DFT results

Crystal	Space group	System	Theory	Remark	Heat of solution from its element [eV]
Hf3Al3N	#227	dilute La solute	DFT (r2SCAN)	it replaces Hf; with a chemical potential of -0.44 eV for the replaced atom	1.74
Nb6Zn7	#166	dilute P solute	DFT (r2SCAN)	it replaces Zn; with a chemical potential of -0.38 eV for the replaced atom	-1.36
FeIr3	#221	dilute Cu solute	DFT (r2SCAN)	it replaces Ir; with a chemical potential of -0.03 eV for the replaced atom	0.27
NbRuP	#62	dilute Ge solute	DFT (r2SCAN)	it replaces P; with a chemical potential of -2.17 eV for the replaced atom	-0.80
La2Rh3Sn5	#72	dilute Cu solute	DFT (r2SCAN)	it replaces Rh; with a chemical potential of -0.9 eV for the replaced atom	-0.05
TiGeSi	#15	dilute carbon substitutional on silicon	DFT (r2SCAN)	with a chemical potential of -0.27 eV for the replaced atom	3.14
titanium monosulfide (TiS)	#187	dilute Si solute	DFT (r2SCAN)	it replaces S; with a chemical potential of -2.97 eV for the replaced atom	0.29
L10 NiPt	P4/mmm	dilute Sn solute	DFT (r2SCAN)	it replaces Ni; with a chemical potential of -0.16 eV for the replaced atom	-0.64